{"compound": "InAsS3", "space_group": "Cmc21", "system": "Ni on As's site", "method": "r2SCAN+rVV10 with HSE06 band edges", "(+/0) CTL above the VBM [eV]": 0.00, "(+/0) CTL below the CBM [eV]": 1.50, "(0/−) CTL above the VBM [eV]": 0.26, "(0/−) CTL below the CBM [eV]": 1.24, "(−/3−) CTL above the VBM [eV]": 1.07, "(−/3−) CTL below the CBM [eV]": 0.43}
{"compound": "stannite-type CdCu2SiTe4", "system": "at 600 K", "method": "r2SCAN+rVV10", "a-axis lattice thermal conductivity [W/m·K]": 2.4, "lattice thermal conductivity along the b axis [W/m·K]": 2.4, "lattice thermal conductivity along the c axis [W/m·K]": 1.9}
{"compound": "BaAlGeF", "space_group": "P4/nmm", "method": "HSE06+SOC", "undoped a-axis Seebeck coefficient at 300 K [μV/K]": 16, "undoped a-axis Seebeck coefficient at 600 K [μV/K]": 34, "undoped a-axis Seebeck coefficient at 900 K [μV/K]": 39}
{"compound": "B6CdHfO18Sr6", "space_group": "R-3", "system": "at 600 K", "method": "DFT-r2SCAN", "lattice contribution to the thermal conductivity along a within one grain of size 100 nm [W/m·K]": 0.94, "κL ∥ b (within one 100 nm grain) [W/m·K]": 0.94, "intragrain lattice thermal conductivity along c for a grain size of 100 nm [W/m·K]": 1.1}
{"compound": "chromium jarosite (Cr3H6KO14S2)", "method": "r2SCAN+U", "average volume per atom [Å³/atom]": 10}
{"compound": "CuSnZr", "space_group": "P63/mmc", "method": "DFT-r2SCAN", "average volume per atom [Å³/atom]": 19}
{"compound": "Pb5SSe2Te2(010) surface", "space_group": "Immm", "system": "9.3 Å film", "method": "DFT-HSE06", "surface energy per unit area [J m⁻²]": 0.2}
{"compound": "AlCsS2", "space_group": "Ama2", "method": "DFT-PBEsol", "min. optical phonon freq. at Γ (imag. as negative) [cm-1]": 27.74, "direction-averaged optical dielectric constant": 3.307, "orientationally averaged refractive index in the long-wavelength limit": 1.819}
{"compound": "F6MoNa2", "space_group": "P42/mnm", "method": "r2SCAN+U", "net spin moment [μB per atom]": 0.2}
{"compound": "O4PtSrZn", "space_group": "P2/m", "method": "DFT-HSE06", "isotropic shear modulus μ (Hill approximation) [GPa]": 51.66, "Hill Young's modulus EH [GPa]": 134.9, "frequency of the highest optical mode at Γ in the computed cell [cm-1]": 581.0, "enthalpy of mixing ΔH_mix from the Cmmm end members Zn2PtO4 and Sr2PtO4 [meV per atom]": -29.74, "VRH Poisson's ratio": 0.305, "polycrystalline longitudinal elastic wave velocity vl [km/s]": 5.091}
{"compound": "C2H6Cl5SeTa", "space_group": "Cmc21", "system": "+2.25% shear strain between [001] and [100]", "method": "HSE06+D3(BJ)", "remark": "doubtful: the cell may not be fully relaxed", "calculated band gap Eg [eV]": 3.2}
{"compound": "MgNiGeO4", "space_group": "Imma", "method": "r2SCAN+U", "elastic stiffness constant C44 [GPa]": 121, "elastic stiffness constant C55 [GPa]": 108, "elastic stiffness constant C66 [GPa]": 44.5}
{"compound": "GaAl7O12", "space_group": "R-3", "system": "O vacancy, site 18f at 0.0 0.16 0.25", "method": "r2SCAN with HSE06 band edges", "remark": "further charges may be stable", "FWHM at 300 K of the luminescence from electron capture by a centre of charge +2 [eV]": 0.82}
{"compound": "Ga2Hf2W", "space_group": "P4/mbm", "method": "DFT-r2SCAN", "average volume per atom [Å³/atom]": 17}
{"compound": "BaCr2La2O7", "space_group": "I4/mmm", "method": "DFT-r2SCAN", "Néel transition temperature [K]": 178, "mean-field ordering temperature [K]": 376, "θCW [K]": -394, "bandwidth of the spin-wave dispersion [meV]": 66, "speed of the fastest magnons [km/s]": 23}
{"compound": "gamma-cadmium(II) hydroxide", "system": "electron transport", "method": "HSE06+SOC", "thermoelectric power at 900 K and a carrier density of 1e+18 cm⁻³ [μV/K]": -499, "thermoelectric power at 900 K and a carrier density of 1e+19 cm⁻³ [μV/K]": -303, "thermoelectric power at 900 K and a carrier density of 1e+20 cm⁻³ [μV/K]": -128}
{"compound": "Ag3ClO4S", "space_group": "P-43m", "method": "DFT-r2SCAN", "VB1–VB2 splitting [eV]": 0.00}
{"compound": "Br5FeLi2", "space_group": "Cm", "method": "DFT-PBEsol", "net spin moment [μB per atom]": 0.0}
{"compound": "CdPtZn7", "space_group": "Fmm2", "method": "MS1", "density of states N(E) averaged over approximately EF ± 0.2 eV [states/eV per atom]": 0.247}
{"compound": "ZrTiNb2", "space_group": "P4mm", "method": "DFT-r2SCAN", "elastic stiffness constant C11 [GPa]": 188, "elastic stiffness constant C12 [GPa]": 84.4, "elastic stiffness constant C13 [GPa]": 94.4, "elastic stiffness constant C33 [GPa]": 160, "elastic stiffness constant C44 [GPa]": 18.7, "elastic stiffness constant C66 [GPa]": 33.6}
{"compound": "AsGa2In2Sb3", "space_group": "Pmm2", "method": "WC", "calculated band gap Eg [eV]": 0.0}
{"compound": "LiH2C5O4", "space_group": "P-1", "method": "DFT-r2SCAN", "high-frequency dielectric constant": 2.67, "vibrational part of the static dielectric constant": 1.20, "refractive index": 1.64, "birefringence": 0.354, "sub-bandgap reflectance": 0.058, "electronic polarizability volume [Å³ per formula unit]": 10.8}
{"compound": "tetragonal WO3(001) deposited on TiO2(112) [I41/amd]", "method": "r2SCAN+rVV10", "work of interfacial separation [J m⁻²]": 1.30, "shortest interatomic distance across the interface [Å]": 1.95, "dipole potential step across the interface [eV]": -0.301}
{"compound": "Ga2Al", "space_group": "C2/m", "method": "DFT-r2SCAN", "remark": "metallic, and in good metals electrons carry most of the heat", "Wiedemann–Franz estimate of the electron thermal conductivity in PBEsol at 300 K [W/m·K]": 100, "Pugh ratio (K/G)": 2.50, "longitudinal speed of sound [km/s]": 4.49, "vt [km/s]": 2.29, "average speed of sound [km/s]": 2.57, "TD [K]": 297, "κ_min [W/m·K]": 0.76}